Computed values

formula & symmetry & case & theory & multivalley density of states effective mass (300 K) [m_e] & effective density of states N$_{eff}$ at 300 K [×10¹⁹ per cm³] & calculated Seebeck coefficient S at 300 K and 1 × 10¹⁸ cm⁻³ [μV/K] & modelled peak thermoelectric power factor at 300 K [μW/(cm K²)] & clamped-ion dielectric permittivity ε(∞) & low-frequency dielectric constant ε(0) \\
\hline
CuPN2 & I-42d & electrons & PBEsol on HSE06 bands + spin-orbit coupling & 0.39 & 0.62 & -320 & 18 & 5.70 & 10.1 \\